Calculated properties

PtBaSb in P63/mmc by DFT (r2SCAN) → ΔEf -1.09 eV per atom
AlV4S8 in F-43m by DFT (r2SCAN) → ΔEf -1.21 eV per atom
CuPtSrGe2 in I-4m2 by DFT (r2SCAN) → ΔEf -0.60 eV per atom
MoInCa2O6 in C2/m by r2SCAN+U → ΔEf -2.56 eV per atom
AmFrCl6 in R-3m by r2SCAN+rVV10 → ΔEf -1.78 eV per atom
FeCaN2 in Fdd2 by DFT (r2SCAN) → ΔEf -0.56 eV per atom
Cd2Rb2H4ClF in I4/mmm by r2SCAN+SOC → ΔEf -0.77 eV per atom
Ga5Cu4Ca2 in Immm by DFT (r2SCAN) → ΔEf -0.28 eV per atom
K2CdGeS4 in I-4 by DFT (LDA) → ΔEf -0.95 eV per atom
Pd3ErS4 in Pm-3n by DFT (r2SCAN) → ΔEf -1.03 eV per atom
ScHfB4 in P6/mmm by DFT (r2SCAN) → ΔEf -1.00 eV per atom
RhSCl in P3m1 by r2SCAN+rVV10 → ΔEf -0.79 eV per atom
IrKAsO6 in P312 by DFT (r2SCAN) → ΔEf -1.19 eV per atom
Al2ZnNaN3 in P21/c by DFT (r2SCAN) → ΔEf -0.96 eV per atom
In3Pt2MgSr2 in Cm by DFT (r2SCAN) → ΔEf -0.78 eV per atom
Ni2BaSi2 in C2/m by hybrid DFT (HSE06) (remark: doubtful: it includes the strain energy of another functional's geometry) → ΔEf -0.58 eV per atom
NiRaIO6 in P312 by DFT (r2SCAN) → ΔEf -1.27 eV per atom
FeCr2N in P63/mmc by DFT (LDA) → ΔEf -0.35 eV per atom
HfInYTe5 in P21/m by DFT (r2SCAN) → ΔEf -1.01 eV per atom
Sc4N3 in Pm-3m by DFT (r2SCAN) → ΔEf -1.82 eV per atom
CuAsO3 in Pmma by r2SCAN+rVV10 → ΔEf -1.01 eV per atom
MgHfRhPd in F-43m by DFT (r2SCAN) → ΔEf -0.78 eV per atom
GaAu3Mg2 in P-3m1 by DFT (r2SCAN) → ΔEf -0.45 eV per atom
GaInS2 in C2/c by r2SCAN+rVV10 → ΔEf -0.66 eV per atom
In2PdLa in Cmcm by DFT (r2SCAN) → ΔEf -0.77 eV per atom
TiSiO4 in I-4 by rMS-RPBEl → ΔEf -2.81 eV per atom
Ti4FeCo3 in I4/mmm, I4/mmm order with 42% unlike pairs by DFT (r2SCAN) (remark: doubtful: it includes the strain energy of another functional's geometry) → ΔEf -0.37 eV per atom
Sn4AuNi in P4/mmm by DFT (r2SCAN) → ΔEf -0.06 eV per atom
ZrNiAuAl in P63mc by DFT (r2SCAN) → ΔEf -0.64 eV per atom
Nb6AlSb in Pm-3 by DFT (r2SCAN) → ΔEf -0.29 eV per atom
K3TbGe3O10H2 in Pnma by DFT (r2SCAN) → ΔEf -2.10 eV per atom
Co4La3Ge4 in I-43m by DFT (r2SCAN) → ΔEf -0.55 eV per atom